DFT-r2SCAN run on ScNi₂Al₅ intermetallic in I4/mmm finished: absolute value of the nuclear quadrupole coupling constant of nickel = 5.05 MHz, position of the highest-frequency peak in the nickel NQR spectrum = 2.53 MHz
DFT-r2SCAN run on andalusite (Al₂SiO₅), (110) face finished: VBM depth below vacuum = 7.8 eV
B1WC run on CuNaBrI in P3m1 finished: theoretical band gap Eg = 2.7 eV
DFT-r2SCAN run on TcCd₇Hg₈Te₈S₈ in P1 (remark: the magnetic order is undecided) finished: magnetic moment per atom = 0.0 Bohr magnetons per atom
DFT-r2SCAN run on ferroelectric orthorhombic zirconium dioxide finished: αV/3 at 1300 K = 9.4 ppm/°C
r²SCAN+rVV10 run on AuN₂Te in P1̄ finished: stiffness coefficient c45 = 0.8 GPa, stiffness coefficient c46 = -0.6 GPa, stiffness coefficient c56 = -0.8 GPa
DFT-r2SCAN run on BaSn₂ intermetallic in P6/mmm (remark: doubtful) finished: mean magnitude of the group velocity on the Fermi surface = 5.514 10⁵ m/s
r²SCAN+rVV10 with HSE06 band edges run on α-Ta (110)/cubic CuBr (110) contact (remark: this method failed a lab check: a barrier's change between two metals on one substrate) finished: electron Schottky barrier = 1.18 eV, hole Schottky barrier = 1.00 eV
DFT-r2SCAN run on Y3MgN in Pm-3m finished: formation energy per atom = -0.8 eV atom⁻¹
DFT-r2SCAN run on Sr₂Mg₁₅Zn₂ intermetallic in R3̄m finished: number of electrons per f.u. not assigned to any atom = 11.90
HSE06 + SOC run on yttrium silver tin sulfide (Y₃Ag₃SnS₈) in R3̄m, n-type conduction finished: maximum PF/τ at 300 K with a Seebeck coefficient of at least 100 μV/K in magnitude = 4.6 ×10¹⁰ W/(m K² s)
MACE-MPA-0 (machine-learned potential) run on ZrNbMoPd intermetallic in F4̄3m finished: wavenumber of the lowest-lying optical phonon at the Brillouin zone centre (negative if imaginary) = 132.1 1/cm
PET-OMat-S (machine-learned potential) run on Ti3Co2Ni3 in P-62m finished: c44 = 57.01 GPa, isotropic Poisson ratio (VRH) = 0.359, polycrystalline longitudinal sound velocity = 5.731 km/s, vt (polycrystal) = 2.691 km/s, Debye temperature from elastic constants = 385.3 K
HSE06 + SOC run on ordered Hg₀.₂₅Zn₀.₇₅S in P4̄3m, holes finished: Seebeck coefficient α for a doping density of 1e+18/cm³ at 300 K = 582 uV/K, Seebeck coefficient α for a doping density of 1e+19/cm³ at 300 K = 386 uV/K, Seebeck coefficient α for a doping density of 1e+20/cm³ at 300 K = 205 uV/K, Seebeck coefficient α for a doping density of 1e+21/cm³ at 300 K = 72 uV/K
DFT-r2SCAN run on tantalum vanadium carbide (TaV₅C₄) in C2/m (remark: metallic, and in good metals electrons carry most of the heat) finished: electronic contribution to the thermal conductivity at 300 K (Wiedemann–Franz law) = 14 W/(m·K), B/G ratio = 2.01, P-wave velocity VP = 7.39 km/s, transverse sound velocity = 4.04 km/s, average acoustic velocity = 4.50 km/s, TD = 606 K, minimum lattice contribution to the thermal conductivity = 1.8 W/(m·K)
r²SCAN+rVV10 run on CdCu₂Te₃O₈Cl₂ in P2/c finished: formation energy per atom = -1.1 eV atom⁻¹